GaAlB₃N₅ in R3m by HSEsol -> unit cell volume (hexagonal axes) 230.3 Å³, number of atoms in the cell 30, volume per atom 7.677 Å³